Simulation summary

Task: estimate the r2SCAN result for CuNi₂Hf (I4/mmm).
Answer: energy above hull 53 meV/atom, cohesive energy 5.23 eV/atom, states at Fermi level 0.39 per eV per atom, unenhanced Sommerfeld coefficient 3.64 mJ/(mol K²), density 11.45 g/cm³ and formation energy with spin-orbit coupling -0.349 eV/atom

Task: estimate the r2SCAN+rVV10 result for HgKSb (P6₃/mmc).
Answer: energy above hull 0.0 meV/atom, cohesive energy 1.93 eV/atom, states at Fermi level 0.03 per eV per atom, unenhanced Sommerfeld coefficient 0.21 mJ/(mol K²), density 5.99 g/cm³ and formation energy with spin-orbit coupling -0.474 eV/atom

Q: What does r2SCAN give for Zn₁₁MnSc (C2/m)?
A: The energy above hull is 24 meV/atom, the cohesive energy is 1.96 eV/atom, the states at Fermi level is 0.23 per eV per atom, the unenhanced Sommerfeld coefficient is 7.2 mJ/(mol K²) and the density is 7.06 g/cm³.

Task: estimate the r2SCAN+rVV10 result for SnGaAg₂Te₄ (Fmm2).
Answer: energy above hull 85 meV/atom, cohesive energy 3.03 eV/atom, states at Fermi level 0.24 per eV per atom, unenhanced Sommerfeld coefficient 4.48 mJ/(mol K²), density 5.86 g/cm³ and formation energy with spin-orbit coupling -0.164 eV/atom

Q: What does r2SCAN give for Os₂Yb₃O₁₀ (C2/m)?
A: The energy above hull is 47 meV/atom, the cohesive energy is 5.64 eV/atom, the states at Fermi level is 0.77 per eV per atom, the unenhanced Sommerfeld coefficient is 27.3 mJ/(mol K²) and the density is 10.08 g/cm³.

Q: What does r2SCAN give for GaIn₂Y₆ (P6̄2m)?
A: The energy above hull is 0.0 meV/atom, the cohesive energy is 4.12 eV/atom, the states at Fermi level is 0.59 per eV per atom, the unenhanced Sommerfeld coefficient is 12.60 mJ/(mol K²) and the density is 5.36 g/cm³.

Q: What does r2SCAN give for NiNbAs₂ (Pnma)?
A: The energy above hull is 0.0 meV/atom, the cohesive energy is 4.75 eV/atom, the states at Fermi level is 0.38 per eV per atom, the unenhanced Sommerfeld coefficient is 3.56 mJ/(mol K²) and the density is 8.11 g/cm³.

Task: estimate the r2SCAN result for CoMg₄Y₉ (P6₃/mmc).
Answer: energy above hull 0.0 meV/atom, cohesive energy 3.57 eV/atom, states at Fermi level 0.67 per eV per atom, unenhanced Sommerfeld coefficient 22.3 mJ/(mol K²) and density 4.00 g/cm³

Task: estimate the r2SCAN result for IrRu₃ (Pmmn).
Answer: energy above hull 0.0 meV/atom, cohesive energy 6.56 eV/atom, states at Fermi level 0.76 per eV per atom, unenhanced Sommerfeld coefficient 7.16 mJ/(mol K²), density 15.06 g/cm³ and formation energy with spin-orbit coupling -0.059 eV/atom

Task: estimate the r2SCAN result for Cu2Au6Al (Fmmm).
Answer: energy above hull 0.0 meV/atom, cohesive energy 3.70 eV/atom, states at Fermi level 0.28 per eV per atom, unenhanced Sommerfeld coefficient 6.03 mJ/(mol K²), density 15.55 g/cm³ and formation energy with spin-orbit coupling -0.160 eV/atom

Task: estimate the r2SCAN result for La2Rh4GaSi3 (P-4m2).
Answer: energy above hull 37 meV/atom, cohesive energy 5.69 eV/atom, states at Fermi level 0.61 per eV per atom, unenhanced Sommerfeld coefficient 14.4 mJ/(mol K²) and density 7.88 g/cm³

Q: What does r2SCAN give for Hf2MnRu (P4/mmm)?
A: The energy above hull is 79 meV/atom, the cohesive energy is 5.99 eV/atom, the states at Fermi level is 0.69 per eV per atom, the unenhanced Sommerfeld coefficient is 6.56 mJ/(mol K²), the density is 12.46 g/cm³ and the formation energy with spin-orbit coupling is -0.435 eV/atom.

Q: What does r2SCAN give for AlNd₂Ge₆ (C2/m)?
A: The energy above hull is 21 meV/atom, the states at Fermi level is 0.24 per eV per atom, the unenhanced Sommerfeld coefficient is 5.13 mJ/(mol K²) and the density is 6.54 g/cm³.

Task: estimate the r2SCAN result for Au₂Nb (P6/mmm).
Answer: energy above hull 0.0 meV/atom, cohesive energy 4.59 eV/atom, states at Fermi level 0.27 per eV per atom, unenhanced Sommerfeld coefficient 1.95 mJ/(mol K²), density 15.66 g/cm³ and formation energy with spin-orbit coupling -0.212 eV/atom

Q: What does r2SCAN give for Ti3AuO (Pm-3m)?
A: The energy above hull is 0.0 meV/atom, the cohesive energy is 5.48 eV/atom, the states at Fermi level is 0.65 per eV per atom, the unenhanced Sommerfeld coefficient is 7.65 mJ/(mol K²), the density is 8.50 g/cm³ and the formation energy with spin-orbit coupling is -1.441 eV/atom.

Task: estimate the r2SCAN result for Ca3GaAlSi2 (Imm2).
Answer: energy above hull 0.0 meV/atom, cohesive energy 3.70 eV/atom, states at Fermi level 0.24 per eV per atom, unenhanced Sommerfeld coefficient 3.99 mJ/(mol K²) and density 2.70 g/cm³

Task: estimate the r2SCAN result for SnZn₂Au₄Mg (R3̄m).
Answer: energy above hull 84 meV/atom, cohesive energy 2.93 eV/atom, states at Fermi level 0.30 per eV per atom, unenhanced Sommerfeld coefficient 5.76 mJ/(mol K²), density 12.18 g/cm³ and formation energy with spin-orbit coupling -0.232 eV/atom

Q: What does r2SCAN give for In₃MgSc₁₂ (P4/mmm)?
A: The energy above hull is 29 meV/atom, the cohesive energy is 3.84 eV/atom, the states at Fermi level is 0.73 per eV per atom, the unenhanced Sommerfeld coefficient is 27.7 mJ/(mol K²) and the density is 4.02 g/cm³.

Q: What does r2SCAN give for GaAg₂La₃ (P3̄m1)?
A: The energy above hull is 19 meV/atom, the cohesive energy is 3.78 eV/atom, the states at Fermi level is 0.88 per eV per atom, the unenhanced Sommerfeld coefficient is 12.42 mJ/(mol K²) and the density is 7.05 g/cm³.

Task: estimate the r2SCAN+rVV10 result for K3Tl2PaSe6 (C2/m).
Answer: energy above hull 50 meV/atom, cohesive energy 3.69 eV/atom, states at Fermi level 0.24 per eV per atom, unenhanced Sommerfeld coefficient 6.8 mJ/(mol K²), density 5.68 g/cm³ and formation energy with spin-orbit coupling -1.139 eV/atom

Q: What does r2SCAN give for HfZrNb14 (Cmmm)?
A: The energy above hull is 41 meV/atom, the cohesive energy is 6.34 eV/atom, the states at Fermi level is 1.41 per eV per atom, the unenhanced Sommerfeld coefficient is 53.1 mJ/(mol K²), the density is 8.79 g/cm³ and the formation energy with spin-orbit coupling is 0.038 eV/atom.

Q: What does r2SCAN give for ZrCu₃Se₄ (Amm2)?
A: The energy above hull is 80 meV/atom, the cohesive energy is 4.07 eV/atom, the states at Fermi level is 0.47 per eV per atom, the unenhanced Sommerfeld coefficient is 8.88 mJ/(mol K²) and the density is 5.96 g/cm³.

Task: estimate the r2SCAN result for La8Co2Ru (C2/m).
Answer: energy above hull 89 meV/atom, cohesive energy 4.34 eV/atom, states at Fermi level 0.83 per eV per atom, unenhanced Sommerfeld coefficient 21.4 mJ/(mol K²) and density 6.38 g/cm³

Task: estimate the r2SCAN result for GaAg₂Sr (P6₃/mmc).
Answer: energy above hull 86 meV/atom, cohesive energy 2.86 eV/atom, states at Fermi level 0.45 per eV per atom, unenhanced Sommerfeld coefficient 4.24 mJ/(mol K²) and density 6.37 g/cm³